First-principles data

tetragonal CsNdRu4As4 (No. 123) was studied in PBEsol, where its volume of the unit cell (10 atoms) equals 208.4 Å³. Within r2SCAN, Y14N9S5 (R-3m) is found to have a cell volume V (hexagonal axes) of 1413 Å³, a number of formula units Z of 3 and a volume per atom of 16.82 Å³. Within r2SCAN, cubic RbPbIrH6 (No. 216) is found to have a conventional cell volume of 488.4 Å³ and a number of formula units Z of 4. orthorhombic CuAsTe (No. 62) was studied in PBEsol, where its unit cell volume (12 atoms) equals 289.6 Å³. Within r²SCANh, rock-salt CoO (Fm-3m) is found to have a cell volume of 75.92 Å³, a number of formula units Z of 4 and a volume per atom of 9.490 Å³. Within MACE-MPA-0 (machine-learned potential), NiAs-type NiTe (No. 194) is found to have a conventional cell volume (Z = 2) of 74.96 Å³. CsAlH2 (Cmcm) was studied in PBEsol, where its cell volume (Z = 4) equals 365.9 Å³. Within PET-OMat-S (machine-learned potential), PbSn3Se2S2 (Cmmm) is found to have a cell volume V (Z = 2) of 431.4 Å³. Within LDA, tetragonal Ge3ZrHf2O9 (No. 123) is found to have a cell volume V (Z = 1) of 197.7 Å³. tetragonal Mn2Sn (No. 139) was studied in r2SCAN (remark: doubtful), where its conventional cell volume (Z = 2) equals 102.4 Å³. Ra2Cu4AsP3 (Amm2) was studied in r2SCAN, where its conventional cell volume equals 413.4 Å³ and its number of formula units Z equals 2. monoclinic Al9In3S14 (No. 6) was studied in PET-OMat-S (machine-learned potential), where its conventional cell volume equals 533.2 Å³, its number of formula units Z equals 1 and its volume per atom equals 20.51 Å³. Within HSE06, trigonal BaBiSbO6 (No. 149) is found to have a volume of the conventional unit cell (Z = 1) of 149.0 Å³. tetragonal RhCu (No. 99) was studied in HSE12, where its unit-cell volume (6 atoms) equals 77.01 Å³. Mn3InN (Pm-3m) was studied in PBE, where its cell volume equals 58.30 Å³ and its number of formula units Z equals 1. hexagonal YGa2 (No. 191) was studied in vdW-DF3-opt2, where its unit cell volume (Z = 1) equals 61.86 Å³. Within PBE, Ni7B8 (Immm) is found to have a unit cell volume of 240.9 Å³, a number of atoms in the cell of 30 and a volume per atom of 8.030 Å³. Within SevenNet-l3i5 (machine-learned potential), monoclinic Sn4Si3C (No. 8) is found to have a cell volume (16 atoms) of 402.0 Å³. hexagonal CaAuSb (No. 194) was studied in PET-OMAD-S (machine-learned potential), where its cell volume (Z = 2) equals 148.2 Å³. monoclinic Ba2Ru3O8 (No. 12) was studied in MACE-MPA-0 (machine-learned potential), where its unit cell volume (26 atoms) equals 401.2 Å³. Within r²SCAN+rVV10, trigonal PbSiAsO6 (No. 149) is found to have a unit-cell volume (9 atoms) of 99.54 Å³. Within PBE, Li2BeSi (F-43m) is found to have a unit cell volume of 188.0 Å³, a number of atoms in the cell of 16 and a volume per atom of 11.75 Å³. hexagonal Mg3RuNi2In3 (No. 189) was studied in HSE06, where its cell volume equals 155.0 Å³, its number of formula units Z equals 1 and its volume per atom equals 17.22 Å³. Within r2SCAN, monoclinic K3Sb2(NO3)2F7 (No. 12) is found to have a unit cell volume (Z = 2) of 599.6 Å³ and a volume per atom of 14.99 Å³. Within PET-MAD-S 1.6 (machine-learned potential), tetragonal ordered Cu2Sb0.5As0.5 (No. 99) is found to have a cell volume of 90.63 Å³ and a number of atoms in the cell of 6. Within revPBE+D3, UN (Fm-3m) is found to have a volume of the conventional unit cell (8 atoms) of 111.6 Å³. Within r2SCAN, Sc3RuIr2 (P-3m1) is found to have a cell volume V of 197.0 Å³ and a number of atoms in the cell of 12. rhombohedral KPbBiTeO6 (No. 148) was studied in r2SCAN, where its volume of the unit cell (hexagonal axes, 60 atoms) equals 1024 Å³. Within r2SCAN, YScO2Te (P21/m) is found to have a cell volume V of 187.2 Å³ and a number of formula units Z of 2. hexagonal K2NaP (No. 194) was studied in BLYP+D3(BJ), where its unit cell volume (Z = 2) equals 223.4 Å³. monoclinic Li2AgSiO4 (No. 15) was studied in r2SCAN, where its volume of the conventional unit cell (32 atoms) equals 355.2 Å³ and its volume per atom equals 11.10 Å³. monoclinic KMnO2 (No. 11) was studied in HSE06, where its cell volume V (Z = 2) equals 114.0 Å³.